According to DFT (PBE), CuEu₂S₃ in No. 63 has a cell volume (Z = 4) of 531.1 Å³.